rhombohedral ordered Sr3.5Ca0.5PtO6 (R32) by r²SCAN (remark: signs depend on the cell's orientation) -> piezo coefficient d11 0.3 pC/N, piezo coefficient d14 0.1 pC/N
monoclinic NH4NaPO3F·H2O (Pc) by r²SCAN+rVV10 and r²SCAN (remark: signs depend on the cell's orientation) -> piezo coefficient d11 1.1 pC/N, piezo coefficient d12 0.5 pC/N, piezo coefficient d13 -4.3 pC/N, piezo coefficient d15 -1.2 pC/N, piezo coefficient d24 3.1 pC/N, piezo coefficient d26 0.1 pC/N